Sr<sub>2</sub>PdZn<sub>3</sub>Ge<sub>4</sub> (P-4m2)
functional: DFT (r2SCAN)
remark: metallic, and in good metals electrons carry most of the heat
Pugh ratio (K/G): 2.24
longitudinal wave velocity: 4.19 km s⁻¹
transverse acoustic velocity: 2.22 km s⁻¹
Debye velocity: 2.48 km s⁻¹
Debye temperature θ<sub>D</sub>: 271 K
κ<sub>ph</sub>,min: 0.65 W/(m·K)

La<sub>2</sub>Pt<sub>4</sub>AuSn<sub>3</sub> (P-4m2)
functional: DFT (r2SCAN)
colour parameter L*: 76
a* (CIELAB colour): -3
b* coordinate in CIELAB colour space: 10
C*: 11